{"formula": "GdMn2Ge2", "sg": "I4/mmm, #139", "xc": "r2SCAN meta-GGA", "cell volume V (Z = 2) [Å³]": 183.5, "volume per atom [Å³]": 18.35}
{"formula": "PtO2(O2)", "sg": "C2/m, #12", "xc": "r2SCAN+rVV10", "unit cell volume (10 atoms) [Å³]": 131.2}